Computed values

* orthorhombic Y3InSe2 (space group No. 71): r2SCAN+rVV10 (remark: metallic, and in good metals electrons carry most of the heat) Pugh ratio (K/G) 1.68, longitudinal elastic wave velocity (v_l) 4.67 km/s, shear wave velocity 2.69 km/s, Debye velocity 2.99 km/s, T_D 302 K, glass limit of κ_lat 0.64 W/mK
* Pd2Cu5Si (space group Pbam): r²SCAN plasma frequency ω_p 5.00 eV, square root of the mean-square Fermi velocity 6.23 ×10⁵ m/s, bulk resistivity × electron mean free path 12.9 ×10⁻¹⁶ Ω m², smallest principal plasma frequency 4.50 eV, max. plasma freq. 5.74 eV, best-axis ρλ 10.1 ×10⁻¹⁶ Ω m²
* Cr3O8 (space group C2/m): r2SCAN+U+rVV10 energy above the ground-state hull 99 meV atom⁻¹, theoretical density 3.45 g/cm³
* Cmcm InPO4(011)/Fm-3m ZrO2(110) stack: r2SCAN+rVV10 work of separation per unit area 1.40 J/m^2, minimum distance across the interface d_min 2.01 Å, interface dipole potential 1.82 eV
* melt-quenched amorphous Ge–Sb–Se–S (23 at.% Ge, 6 at.% Sb, 47 at.% Se and 24 at.% S): r2SCAN+rVV10 (remark: a learned potential made the glass) mean Born charge of Ge 2.46 e, mean Born charge of S -1.40 e, mean Born charge of Sb 2.69 e, mean Born charge of Se -0.79 e
* YPd2In (space group P63/mmc), at 9 GPa: PBEsol lowest zone-center optical phonon frequency (negative if imaginary) 66.14 1/cm
* Pnma Sb2S3(100)/Fm-3m BaO(100) stack: r2SCAN+rVV10 work of separation per unit area 0.36 J/m^2, minimum distance across the interface d_min 3.26 Å, interface dipole potential 0.90 eV
* trigonal VSiGe (space group No. 153): r2SCAN+rVV10 (remark: doubtful: it includes the strain energy of another functional's geometry) formation energy per atom -0.30 eV atom⁻¹